Calculated properties

Calculations on Na2Mg2CTe (Pmm2) with PET-OMat-S (machine-learned potential) yield a unit cell volume of 148.2 Å³, a number of formula units Z of 1 and a volume per atom of 24.69 Å³.
With HSE06, we obtain for ZnGeN2 (P-4m2) a unit cell volume (4 atoms) of 45.16 Å³ and a volume per atom of 11.29 Å³.
Calculations on TlC4O2F2 (P-1) with PBEsol yield a unit cell volume of 247.4 Å³ and a number of atoms in the cell of 18.
Calculations on MoW3Se7Te (P3m1) with rVV10 yield a volume of the unit cell of 263.7 Å³ and a number of formula units Z of 1.